{"compound": "Zr4CoCu3Si4As4", "space_group": "P-42m, no. 111", "method": "DFT (r2SCAN)", "net magnetic moment μ [μB per atom]": 0.1}